First-principles data

CsPdF3 (Pm-3m) | r2SCAN | volume of the conventional unit cell (5 atoms): 83.45 Å³ | volume per atom: 16.69 Å³
WCoGe (P3_112, trigonal) | LAK | volume of the conventional unit cell (Z = 3): 125.2 Å³ | volume per atom: 13.91 Å³